Compound; Space group; Functional; Remark; Semilocal E_g(surface)/E_g(bulk) [%]
AlSiCN; Pca21; derived from a search for surface states (r2SCAN); may differ on a face or cut of like energy; 70